{"formula": "Ca2Ga2Ir", "sg": "C2/c, #15", "xc": "r²SCAN", "Bader partial charge averaged over Ca sites [e]": 1.35, "Bader partial charge averaged over Ir sites [e]": -1.90, "Bader partial charge averaged over Ga sites [e]": -0.40}
{"formula": "Mn2NPd", "sg": "R-3m, #166", "xc": "r²SCAN", "Bader partial charge averaged over Mn sites [e]": 1.12, "Bader partial charge averaged over Pd sites [e]": -0.65, "Bader partial charge averaged over N sites [e]": -1.60}
{"formula": "KNa2CuF6", "sg": "P21/c", "xc": "r²SCAN", "Bader partial charge averaged over K sites [e]": 0.90, "Bader partial charge averaged over Na sites [e]": 0.91, "Bader partial charge averaged over Cu sites [e]": 1.75, "Bader partial charge averaged over F sites [e]": -0.74}
{"formula": "beta-K2SO4-type Cs2SeO4", "sg": "Pnma", "xc": "r²SCAN", "Bader partial charge averaged over Cs sites [e]": 0.90, "Bader partial charge averaged over Se sites [e]": 2.91, "Bader partial charge averaged over O sites [e]": -1.18}